First-principles data

LaCuOSe (space group P4/nmm, #129)
functional: BLYP
unit cell volume: 157.0 Å³
number of formula units Z: 2

Lu<sub>2</sub>S<sub>2</sub>Se (space group Immm, #71)
functional: MACE-MPA-0+D3(BJ) (machine-learned potential)
unit-cell volume: 243.1 Å³
number of formula units Z: 2
volume per atom: 24.31 Å³

Mg<sub>7</sub>In (space group Fm-3m, #225)
functional: r2SCAN+D3(BJ)+SOC
unit cell volume: 704.7 Å³
number of formula units Z: 4

(NO2)8(ClF6)(PF6)7 (space group Cmmm)
functional: HSE06+D3
unit-cell volume (Z = 2): 2011 Å³

CaNi<sub>4</sub>S<sub>4</sub>O<sub>4</sub> (space group C2/m, #12)
functional: r²SCAN
conventional cell volume: 349.9 Å³
number of atoms in the cell: 26

LaThN2 (space group R-3m)
functional: r²SCAN
unit cell volume (hexagonal axes): 215.0 Å³
number of atoms in the cell: 12

Sr<sub>3</sub>Sn<sub>2</sub>O<sub>7</sub> (space group Cmcm, #63)
functional: MACE-MPA-0 (machine-learned potential)
unit cell volume (48 atoms): 704.2 Å³

Ti3Ir3SiGe2 (space group P-62m)
functional: GGA-PBEsol
volume of the conventional unit cell: 132.3 Å³
number of formula units Z: 1

CaAl<sub>4</sub>As<sub>4</sub>Se (space group R3m, #160)
functional: HSE
unit cell volume (hexagonal axes): 745.5 Å³
number of formula units Z: 3
volume per atom: 24.85 Å³

MgPd<sub>3</sub>S<sub>4</sub> (space group I4/mmm, #139)
functional: r²SCAN
cell volume V (Z = 2): 261.0 Å³
volume per atom: 16.31 Å³

Bi<sub>2</sub>Se<sub>3</sub> (space group P-3m1, #164)
functional: LDA
volume of the unit cell: 139.9 Å³
number of formula units Z: 1
volume per atom: 27.98 Å³

MgZn<sub>3</sub>Se<sub>3</sub>Te (space group P3m1, #156)
functional: PET-MAD-S 1.6 (machine-learned potential)
conventional cell volume: 200.7 Å³
number of formula units Z: 1

Ti2AlN (space group R-3m)
functional: MS-B86bl
unit cell volume (hexagonal axes): 160.5 Å³
number of formula units Z: 3

Mg<sub>3</sub>Ir<sub>2</sub>CdSi<sub>2</sub> (space group Cm, #8)
functional: GGA-PBEsol
volume of the unit cell: 265.8 Å³
number of formula units Z: 2

Au2ZnO4 (space group I41/amd)
functional: MACE-MPA-0 (machine-learned potential)
unit cell volume: 412.4 Å³
number of atoms in the cell: 28
volume per atom: 14.73 Å³

ilmenite-type ZnTiO<sub>3</sub> (space group R-3, #148)
functional: rigid-ion Morse (force field)
unit cell volume (hexagonal axes): 310.7 Å³
number of formula units Z: 6